Calculations on AuGe2BO6 [C2] with DFT-r2SCAN yield a unit-cell volume of 515.2 Å³, a number of formula units Z of 4 and a volume per atom of 12.88 Å³.
With PET-OMat-S (machine-learned potential), we obtain for MgZnCl2 [C2/m] a unit-cell volume of 238.8 Å³, a number of formula units Z of 2 and a volume per atom of 29.85 Å³.
Calculations on trigonal Cd₂HgSe₃ [P3m1] with PET-OMAD-S (machine-learned potential) yield a unit-cell volume (6 atoms) of 170.2 Å³ and a volume per atom of 28.36 Å³.
With DFT-PBEsol, we obtain for Ni3Cu3Sn2 [P-6m2] a unit-cell volume of 104.3 Å³ and a number of atoms in the cell of 8.
Calculations on ZnAl2Se4 [Fd-3m] with r²SCAN+rVV10 yield a unit-cell volume of 1176 Å³ and a number of atoms in the cell of 56.
Calculations on GeSb2Se2Te2 [R3m] with r²SCAN+rVV10 yield a unit-cell volume (hexagonal axes, Z = 3) of 598.7 Å³.
Calculations on tetragonal YNi₂B₂C [I4/mmm] with r²SCAN+rVV10 yield a unit-cell volume (Z = 2) of 128.0 Å³.
With DFT-PBEsol, we obtain for tetragonal RbLiS [P4/nmm] a unit-cell volume (6 atoms) of 137.7 Å³.
With PET-OMAD-S (machine-learned potential), we obtain for trigonal SiC [P3̄m1] a unit-cell volume (8 atoms) of 85.02 Å³ and a volume per atom of 10.63 Å³.
Calculations on orthorhombic TaSbO₅ [Cmcm] with CHGNet 0.3.0 (machine-learned potential) yield a unit-cell volume (28 atoms) of 397.2 Å³.
Calculations on cubic SrTe₂ [Pa3̄] with PET-MAD-S 1.6 (machine-learned potential) yield a unit-cell volume (12 atoms) of 491.3 Å³ and a volume per atom of 40.94 Å³.
Calculations on cubic Sc₂GeTe₄ [Fd3̄m] with SevenNet-0 (machine-learned potential) yield a unit-cell volume of 1838 Å³ and a number of formula units Z of 8.
With SevenNet-l3i5 (machine-learned potential), we obtain for Ba2RuSnO6 [P4/mmm] a unit-cell volume (Z = 1) of 140.9 Å³.
With rMS-RPBEl, we obtain for tetragonal U₂W [I4/mmm] a unit-cell volume (Z = 2) of 110.4 Å³.
With DFT-PBE, we obtain for tetragonal CaAl₂ZrO₆ [P4/mmm] a unit-cell volume (Z = 1) of 100.6 Å³ and a volume per atom of 10.06 Å³.
Calculations on tetragonal Ca₂CdCuS₄ [P4/mmm] with PET-OMAD-S (machine-learned potential) yield a unit-cell volume of 159.1 Å³ and a number of atoms in the cell of 8.